1. ZnCd2S2Te (P3m1): PET-OMat-S (machine-learned potential) volume of the conventional unit cell 163.6 Å³, number of atoms in the cell 6
2. CaSr2Ba3 (Pm): PET-OMAD-S (machine-learned potential) unit cell volume 318.9 Å³, number of atoms in the cell 6, volume per atom 53.15 Å³
3. antiperovskite Li3OBr (Pm-3m): r²SCAN cell volume V (5 atoms) 61.75 Å³, volume per atom 12.35 Å³
4. FeBaNaO3 (Cmce): PBE+U unit-cell volume 854.4 Å³, number of atoms in the cell 48
5. Na2RbH2F (I4/mmm): rSCAN conventional cell volume (Z = 2) 215.4 Å³, volume per atom 17.95 Å³
6. Al16O3 (P3m1): r2SCAN+rVV10 cell volume V (19 atoms) 283.5 Å³
7. Ag3AsO4 (silver arsenate) (P-43n): HSE conventional cell volume 237.2 Å³, number of formula units Z 2
8. CrLiRb2I6 (P-3m1): GGA-PBEsol conventional cell volume 369.4 Å³, number of atoms in the cell 10
9. AlGa2InO6 (R3): revPBE unit cell volume (hexagonal axes) 320.1 Å³, number of formula units Z 3
10. BiAu2In (Pmmn): GGA-PBEsol unit cell volume (8 atoms) 188.0 Å³, volume per atom 23.50 Å³
11. Ca2H2O2ClBr (P3m1): HSE volume of the unit cell (Z = 1) 135.0 Å³
12. rock-salt lead selenide (Fm-3m): HSE cell volume V 234.6 Å³, number of atoms in the cell 8
13. B2 RuGa (Pm-3m): DFT-LDA cell volume V (Z = 1) 26.09 Å³, volume per atom 13.04 Å³
14. Ti4PbSiN2 (P2/m): PET-OMAD-S (machine-learned potential) conventional cell volume 108.3 Å³, number of formula units Z 1
15. PbLaCa2 (P4/mmm): r²SCAN unit cell volume (4 atoms) 133.3 Å³
16. Ta2CrCN2 (Imm2): GGA-PBEsol volume of the conventional unit cell (Z = 2) 120.8 Å³, volume per atom 10.06 Å³
17. GaB26As27 (F-43m): r²SCAN unit cell volume (216 atoms) 3022 Å³
18. AgInTe2 (P-42_1m): r²SCAN unit cell volume 232.5 Å³, number of formula units Z 2, volume per atom 29.06 Å³
19. In3AlP4 (Amm2): PET-MAD-S 1.6 (machine-learned potential) volume of the conventional unit cell 389.4 Å³, number of formula units Z 2
20. PuRbF5 (C2/c): r²SCAN cell volume V 673.4 Å³, number of formula units Z 4
21. NiZnAl4 (I41/amd): r2SCAN+rVV10 unit cell volume (24 atoms) 381.9 Å³
22. Cd3Sr2O5 (Cmmm): r²SCAN unit cell volume 318.3 Å³, number of atoms in the cell 20
23. Al4GeSb2Se (I-42m): r2SCAN+rVV10 volume of the unit cell (Z = 2) 420.6 Å³
24. Y6Ni2Pt (Immm): r²SCAN cell volume V 862.6 Å³, number of formula units Z 4